First-principles data

BaSc₂Sb₂ (I4/mmm, #139) | r2SCAN+rVV10 | 5d-projected local density of states at the Fermi level per eV per barium atom: 0.41 | 3d-projected local density of states at the Fermi level per eV per scandium atom: 0.91 | 5s-projected local density of states at the Fermi level per eV per antimony atom: 0.010 | 5p-projected local density of states at the Fermi level per eV per antimony atom: 0.094
Hg5SeTe4 (I-4m2) | r²SCAN | wavenumber of the lowest-lying optical phonon at the Brillouin zone centre (negative if imaginary): 13.80 cm^-1
Ag₂CdGeTe₃Se (Cm, #8), In at the Cd position (In_Cd) | r2SCAN+rVV10 with HSE06 band edges | (1+/0) level relative to the valence band maximum: 0.63 eV | (1+/0) level's depth below the conduction band minimum: 0.01 eV
Ca2Mn3O8 (C2/m) | r2SCAN+U | C11: 222 GPa | C12: 74.9 GPa | C13: 99.3 GPa | C22: 258 GPa | C23: 112 GPa | C33: 251 GPa
Fe4Pt3Ni7 (P4/mmm) | LDA | DOS within ~0.4 eV of EF: 1.255 states/eV per atom | spin polarization near the Fermi level: -32.17 % | largest single-site spin moment (m_max): 2.575 μ_B
YbMnSi (Pnma, #62) | r²SCAN | ħω_p: 1.17 eV | rms band velocity at the Fermi level: 1.27 ×10⁵ m/s | ρ0 × λ: 50.7 ×10⁻¹⁶ Ω m² | lowest plasma frequency ωp: 1.07 eV | ħω_p (max): 1.26 eV | ρλ product along the best axis: 39.2 ×10⁻¹⁶ Ω m²
Sr7Zr(BO3)6 (R-3) | r²SCAN | ε∞: 3.00 | vibrational part of the static dielectric constant: 7.83 | refr. index: 1.73 | linear birefringence: 0.026 | optical reflectivity at photon energies below Eg: 0.072 | electronic polarizability: 40.7 Å³ per formula unit
BaRuN3 (C2/m) | r²SCAN | relative energy E_rel (reference: Pmc21 structure): 21.52 meV/atom
LaMg₂Al₉ (R3̄m, #166) | r²SCAN | bare conduction-electron plasma energy Ep: 5.71 eV | lowest bulk plasmon energy: 14.06 eV | localized surface plasmon resonance quality factor −ε1/ε2 at 633 nm: 0.80 | solar absorptance of an opaque sample: 22 % | fraction of daylight transmitted by a 10-nm-thick film: 12 % | width of the hyperbolic region: 0.00 eV
Hf3NiPt2GaAl2 (Amm2) | r²SCAN | ε1 at 633 nm: 6.5 | imaginary part of the relative permittivity at 633 nm: 27
Cu2SbAsS8 (C2), on the lattice of Cu2SbPS8 | rVV10 | calculated band gap Eg: 0.6 eV
Rb₂K₁₂Se₇ (R3̄, #148) | HSE06 | calculated minimum direct energy gap: 2.95 eV | calculated band gap in the presence of spin-orbit coupling: 2.84 eV